Q: What does DFT-r2SCAN give for Ag2MnAuCl6 (P1, #1)?
A: The Curie temperature TC is 62 K, the mean-field ordering temperature is 83 K, the Weiss temperature θW is 83 K and the spin wave (SW) bandwidth WSW is 18 meV.

Task: estimate the DFT-r2SCAN result for V2CrMn (F-43m).
Answer: Curie temperature TC 1680 K, mean-field ordering temperature 2520 K, Weiss temperature θW -4960 K and spin wave (SW) bandwidth WSW 679 meV

Q: What does DFT-r2SCAN give for Ca3Ni2V3O12 (I-42d, #122)?
A: The Curie temperature TC is 102 K, the mean-field ordering temperature is 236 K, the Weiss temperature θW is -94 K, the spin wave (SW) bandwidth WSW is 236 meV, the Dsw is 142 meV Å² and the micromagnetic exchange stiffness is 0.72 pJ/m.

Task: estimate the DFT-r2SCAN result for NiTi3S6 (R-3).
Answer: Curie temperature TC 189 K, mean-field ordering temperature 243 K, Weiss temperature θW -171 K and spin wave (SW) bandwidth WSW 259 meV